Computed values

SiO$_{2}$(100) [I-42d] deposited on 1:2 ordered perovskite Ba$_{3}$MgNb$_{2}$O$_{9}$(11-20) was studied in r2SCAN+rVV10, where its shortest distance across equals 1.62 Å.